First-principles data

Calculations on ScCo4Ga8 (space group No. 139) with r²SCAN yield a conventional cell volume of 356.7 Å³, a number of formula units Z of 2 and a volume per atom of 13.72 Å³. Calculations on TiNbCo6 (space group P4/mmm) with SevenNet-0 (machine-learned potential) yield a conventional cell volume of 94.96 Å³ and a number of formula units Z of 1. With PBEsol+D3(BJ), we obtain for Al2AsSb (space group R3m) a conventional cell volume (hexagonal axes) of 307.6 Å³ and a number of atoms in the cell of 12. With r²SCAN, we obtain for Na2PtC2 (space group No. 164) a conventional cell volume of 90.70 Å³ and a number of formula units Z of 1. Calculations on Au5Sn (space group No. 155) with PET-MAD-S 1.6 (machine-learned potential) yield a conventional cell volume (hexagonal axes) of 335.1 Å³ and a number of formula units Z of 3. With DFT-LDA, we obtain for Ba2ZrGeO6 (space group No. 225) a conventional cell volume of 512.3 Å³ and a number of atoms in the cell of 40. With r²SCANh, we obtain for Cs2Cd3S5 (space group No. 5) a conventional cell volume of 1220 Å³ and a number of formula units Z of 4. With PET-MAD-S 1.6 (machine-learned potential), we obtain for SnSe2O6 (space group No. 205) a conventional cell volume (Z = 4) of 553.9 Å³. With r²SCAN+D3(BJ)-ATM, we obtain for Ti4GaC2S (space group No. 187) a conventional cell volume (8 atoms) of 103.4 Å³. Calculations on YHfSbO6 (space group No. 149) with GGA-PBEsol yield a conventional cell volume of 118.3 Å³ and a number of atoms in the cell of 9. With r²SCAN+U, we obtain for Ca4Mn4ScO11 (space group No. 1) a conventional cell volume (20 atoms) of 233.8 Å³ and a volume per atom of 11.69 Å³. With HSEsol, we obtain for Sc3Ni2Hg (space group No. 123) a conventional cell volume of 102.4 Å³, a number of atoms in the cell of 6 and a volume per atom of 17.06 Å³. With SevenNet-l3i5 (machine-learned potential), we obtain for GeO2 (space group P63/mmc) a conventional cell volume (Z = 4) of 255.5 Å³. With DFT-LDA, we obtain for P3Cl (space group No. 36) a conventional cell volume (Z = 4) of 302.4 Å³. With mBEEF, we obtain for Ba4MgTe5 (space group R-3m) a conventional cell volume (hexagonal axes, Z = 3) of 1213 Å³. Calculations on PtHfTeSe6 (space group No. 10) with r²SCAN+rVV10 yield a conventional cell volume (36 atoms) of 971.6 Å³. Calculations on cadmoselite (CdSe) with PET-MAD-S 1.6 (machine-learned potential) yield a conventional cell volume of 115.4 Å³, a number of formula units Z of 2 and a volume per atom of 28.84 Å³. Calculations on Pd2B (space group Pnnm) with r²SCAN yield a conventional cell volume (6 atoms) of 76.12 Å³ and a volume per atom of 12.69 Å³. With PET-OMat-S (machine-learned potential), we obtain for anticotunnite Na2S a conventional cell volume (Z = 4) of 261.1 Å³ and a volume per atom of 21.76 Å³. With SevenNet-l3i5 (machine-learned potential), we obtain for Hf2TiCN2 (space group Imm2) a conventional cell volume of 136.2 Å³ and a number of atoms in the cell of 12. Calculations on Fe5GeTe2 (space group No. 139) with r²SCAN+rVV10 yield a conventional cell volume (16 atoms) of 273.9 Å³. Calculations on Sc2Zr2CoNiZn2 (space group No. 107) with r²SCAN yield a conventional cell volume (Z = 2) of 273.2 Å³. Calculations on HfCu (space group No. 221) with GGA-PBEsol yield a conventional cell volume of 32.77 Å³, a number of atoms in the cell of 2 and a volume per atom of 16.39 Å³. Calculations on Mg2V2O7 (space group No. 2) with r²SCAN yield a conventional cell volume (Z = 2) of 263.9 Å³. With SG4, we obtain for V3PtB4 (space group No. 47) a conventional cell volume of 74.17 Å³ and a number of formula units Z of 1. With rigid-ion Morse (force field), we obtain for Zr2SnSiO8 (space group I-4m2) a conventional cell volume of 292.4 Å³ and a number of formula units Z of 2. With PET-OMAD-S (machine-learned potential), we obtain for α-Hf a conventional cell volume of 43.43 Å³, a number of atoms in the cell of 2 and a volume per atom of 21.71 Å³. With r²SCAN, we obtain for SrZnO2 (space group No. 152) a conventional cell volume of 182.2 Å³ and a number of formula units Z of 3. With HSE, we obtain for ZnGaZrN3 (space group No. 186) a conventional cell volume (12 atoms) of 143.6 Å³ and a volume per atom of 11.97 Å³. Calculations on CdSbO3 (space group R3) with r²SCAN+rVV10 yield a conventional cell volume (hexagonal axes) of 400.5 Å³, a number of atoms in the cell of 30 and a volume per atom of 13.35 Å³. Calculations on AgMg2F6 (space group No. 136) with r²SCAN yield a conventional cell volume (Z = 2) of 216.7 Å³ and a volume per atom of 12.04 Å³. Calculations on RhNi3 (space group No. 59) with r²SCAN yield a conventional cell volume of 91.97 Å³, a number of formula units Z of 2 and a volume per atom of 11.50 Å³.